{"compound": "defect chalcopyrite HgGa2S4", "method": "vdW-DF2", "unit-cell volume [Å³]": 354.3, "number of formula units Z": 2}
{"compound": "HfGe4Bi5", "space_group": "Pm", "method": "r2SCAN+rVV10", "unit-cell volume (80 atoms) [Å³]": 2219, "volume per atom [Å³]": 27.74}